DFT results

TiW2Tc (F-43m), spin-orbit: if heavy by the Boltzmann equation for a metal (on r²SCAN's electron-phonon coupling, with PBEsol's spin-orbit correction) → ρ$_{ph}$(300 K) from r2SCAN with any SOC correction 7.36 uOhm cm, phonon-limited resistivity at 300 K along the most conductive direction (r2SCAN, with any spin-orbit correction) 7.36 uOhm cm, resistivity along the most resistive direction divided by that along the least resistive (r²SCAN, any spin-orbit correction included) 1.00, electron MFP at 300 K (r²SCAN, incl. SOC correction if any) 15.5 nm, τ$_{Drude}$ (300 K, r2SCAN, SOC-corrected where applicable) 19.0 fs, 300 K resistivity of 8-nm-wide square nanowires from r2SCAN, corrected for spin-orbit interaction where applicable 22.6 uOhm cm